Simulation summary

TiBH in R-3m was studied in DFT (r2SCAN), where its theoretical density equals 4.23 g/cm3, its decomposition energy ΔEd (compound minus competing phases) equals 13 meV/atom, its cohesive energy per atom equals 5.22 eV atom⁻¹ and its density of states at the Fermi level equals 0.17 per eV per atom. Within DFT (PBEsol), rocksalt LaS (under 2 GPa pressure) is found to have a density of states within about 0.2 eV of the Fermi energy of 0.534 states/eV per atom, a Fermi velocity averaged over the Fermi surface of 7.351 10⁵ m/s, a Drude plasma energy ħω_p averaged over directions of 5.970 eV and a ρ0λ averaged over transport directions of 10.80 10⁻¹⁶ Ω m². Within r²SCAN+U, Cs3Co2O5 in P212121 is found to have a cell volume per atom of 20 A^3/atom. Hg2SeS in P-4m2 was studied in DFT (r2SCAN) (remark: doubtful: it includes the strain energy of another functional's geometry), where its E_mix (ref. HgS and HgSe, both F-43m) equals 4.914 meV/atom. Within DD-r²SCANH with spin-orbit coupling, PbSnF6 in R-3 is found to have a computed energy band gap of 8.3 eV. La(BrO)(CO3) in Amm2 was studied in DFT (r2SCAN), where its theoretical density equals 4.15 g/cm3, its decomposition energy ΔEd (compound minus competing phases) equals 172 meV/atom and its cohesive energy per atom equals 5.40 eV atom⁻¹. Within r²SCAN+rVV10, AcTlTe2 in P6_3/mmc is found to have a static εr of 18. Within DFT (r2SCAN), InNi6Sb in P4/mmm is found to have a theoretical density of 9.73 g/cm3, a decomposition energy ΔEd (compound minus competing phases) of 28 meV/atom, a cohesive energy per atom of 4.20 eV atom⁻¹ and a density of states at the Fermi level of 0.55 per eV per atom. Within r²SCAN+rVV10, Pd2RbSe3 in P-3m1 is found to have a cell volume per atom of 26 A^3/atom. TaRbN2 in I-42d was studied in DFT (PBE), where its theoretical density equals 6.05 g/cm3 and its cohesive energy per atom equals 5.77 eV atom⁻¹. Al3Ca2Li in P6_3/mmc was studied in PET-OMat, quasi-harmonic to first order (on a structure that the potential relaxed and DFT didn't), where its mean linear thermal expansivity at 300 K calculated with a machine-learned force field (MLFF) equals 27.6 10⁻⁶/K, its linear thermal expansion coefficient along the a axis at 300 K from a machine-learning potential equals 3.0 10⁻⁶/K, its MLIP-predicted axial thermal expansion coefficient αb at 300 K equals 3.0 10⁻⁶/K and its αc (300 K, MLIP) equals 76.8 10⁻⁶/K. GaCuTi2 in I4/mmm was studied in DFT (PBEsol), where its intrinsic resistivity at 300 K equals 23 μΩ-cm.